Computed values

## PtGeSe2Te2 [P-1]
rVV10 results
avg. distance from Ge to its 6 NNs: 2.781 Å

## KBa2Nb3O10 [P4/mmm, No. 123]
r²SCAN results
main component Vzz of the EFG tensor at K: 0.78 ×10²¹ V/m²
ηQ(K): 0.00
absolute value of eQV_zz/h at the potassium nucleus: 1.14 MHz
highest K NQR frequency: 0.570 MHz
main component Vzz of the EFG tensor at Ba: 2.86 ×10²¹ V/m²
ηQ(Ba): 0.00

## La2In8Ga [P4/mmm, No. 123]
r²SCAN results
CIELAB lightness L*: 88
a* coordinate in CIELAB color space: -1
b* value: 6
CIELAB chroma C*: 6

## ordered In0.6Al0.4P0.6As0.4 [Cm, No. 8]
PET-OMat-S (machine-learned potential) results
Hill shear modulus: 33.94 GPa
Hill-averaged Young's modulus: 86.12 GPa
νH: 0.269
estimated Vickers hardness (empirical correlation): 5.125 GPa
longitudinal acoustic velocity (polycrystalline average): 5.032 km/s
vt (polycrystal): 2.830 km/s

## melt-quenched amorphous lanthanum silicon oxide (La0.61Si0.39O1.695)
r2SCAN+rVV10 results
remark: a learned potential made the glass; this method failed its lab check; its conductivities tend to be low
Allen–Feldman thermal conductivity κAF at 300 K: 0.635 W/m·K
thermal diffusivity a (T = 300 K): 0.308 mm²/s

## Ca4Au3Sn [R-3m, No. 166]
r²SCAN results
reflectance at a wavelength of 450 nm: 42 %
reflectance at a wavelength of 550 nm: 68 %
reflectance at a wavelength of 633 nm: 74 %
reflectance at a wavelength of 650 nm: 75 %

## K2BaNpO5 [Immm, No. 71]
r²SCAN results
computed smallest valence-to-conduction band separation at the same k-point: 2.05 eV
computed electronic band gap Eg with SOC included: 1.65 eV

## a-Fe-P-C-B (17 at.% P, 7 at.% C and 6 at.% B, balance Fe)
r²SCAN results
remark: a learned potential made the glass
phonon heat capacity Cv(100 K) in the harmonic approximation: 0.246 J/(g K)
phonon heat capacity Cv(150 K) in the harmonic approximation: 0.346 J/(g K)
phonon heat capacity Cv(200 K) in the harmonic approximation: 0.407 J/(g K)
phonon heat capacity Cv(250 K) in the harmonic approximation: 0.445 J/(g K)
phonon heat capacity Cv(300 K) in the harmonic approximation: 0.470 J/(g K)
phonon heat capacity Cv(400 K) in the harmonic approximation: 0.499 J/(g K)